1. β-Si3N4, silicon vacancy (V_Si): r2SCAN with HSE06 band edges emission bandwidth at 300 K for electron capture by a center of charge -3 0.67 eV
2. BaSi7N10 (space group Pc, monoclinic), nitrogen-site oxygen (O_N), Wyck. 2a, frac. coords. 0.22 0.16 0.34: r2SCAN with HSE06 band edges free-to-bound emission linewidth at 300 K (hole capture in charge state -1) 0.82 eV
3. ZnSe2O5 (space group Pbcn), Al on Zn's site: r2SCAN with HSE06 band edges free-to-bound emission linewidth at 300 K (hole capture in charge state 0) 0.79 eV
4. YScO3 (space group P63cm, hexagonal), yttrium-site magnesium (Mg_Y), Wyckoff position 4b at (1/3, 2/3, 0.04): r2SCAN with HSE06 band edges (remark: further charges may be stable) emission bandwidth at 300 K for electron capture by a center of charge 0 0.72 eV
5. MgAl2S4 (space group R-3m), Mg vacancy: r2SCAN+rVV10 with HSE06 band edges (remark: further charges may be stable) emission bandwidth at 300 K for electron capture by a center of charge -1 0.43 eV
6. LiSr2(CN2)Br3 (space group Fd-3m, cubic), strontium on the lithium site (Sr_Li): r2SCAN with HSE06 band edges (remark: further charges may be stable) free-to-bound emission linewidth at 300 K (hole capture in charge state 0) 0.50 eV
7. InO (space group I4/mmm, tetragonal), oxygen vacancy (V_O): r2SCAN with HSE06 band edges (remark: further charges may be stable) free-to-bound emission linewidth at 300 K (hole capture in charge state 0) 0.42 eV
8. C (space group Fd-3m), Br on C's site: r2SCAN with HSE06 band edges free-to-bound emission linewidth at 300 K (hole capture in charge state 0) 0.53 eV
9. K2Cd(SeO3)2 (space group R-3m, rhombohedral), cadmium self-interstitial (Cd_i): r2SCAN with HSE06 band edges (remark: further charges may be stable) free-to-bound emission linewidth at 300 K (hole capture in charge state 0) 0.65 eV
10. alpha-YSF (space group P4/nmm), Mg on Y's site: r2SCAN with HSE06 band edges (remark: further charges may be stable) emission bandwidth at 300 K for electron capture by a center of charge 0 0.47 eV
11. K2NiF4-type Ca2GeO4, germanium-site nickel (Ni_Ge): r2SCAN with HSE06 band edges (remark: further charges may be stable) free-to-bound emission linewidth at 300 K (hole capture in charge state -2) 0.71 eV
12. ferroelectric LiNbO3 (space group R3c), interstitial H: DD-RSH-CAM free-to-bound emission linewidth at 300 K (hole capture in charge state 0) 0.74 eV
13. La4SiO8 (space group Pnma, orthorhombic), oxygen-site carbon (C_O), Wyckoff 4c, x = 0.34, y = 0.25, z = 0.76: r2SCAN with HSE06 band edges (remark: further charges may be stable) emission bandwidth at 300 K for electron capture by a center of charge +3 0.76 eV
14. La2MgTiO6 (space group P21/c, monoclinic), titanium-site niobium (Nb_Ti): r2SCAN with HSE06 band edges (remark: further charges may be stable) free-to-bound emission linewidth at 300 K (hole capture in charge state 0) 0.64 eV
15. baddeleyite-type NbON (space group P21/c), O vacancy: r2SCAN with HSE06 band edges (remark: further charges may be stable) free-to-bound emission linewidth at 300 K (hole capture in charge state +1) 0.42 eV
16. GeSb4S7 (space group P21/m), N on S's site, site 2e at 0.26 0.25 0.46: r2SCAN+rVV10 with HSE06 band edges emission bandwidth at 300 K for electron capture by a center of charge 0 0.41 eV